First-principles data

Compound & Symmetry & Functional & NN Ti–S separation [Å] & NN Y–S separation [Å] & NN Ag–S separation [Å] \\
\hline
rhombohedral TiAg3Y3S8 & R-3m, #166 & r2SCAN & 2.49 & 2.72 & 2.78 \\